La5MgIr3O16 (P-1) | r2SCAN | average volume per atom: 12.8 Å³ per atom
Zn2SbBr (I-42d) | PET-MAD-S 1.6 (machine-learned potential) | average volume per atom: 28.3 Å³ per atom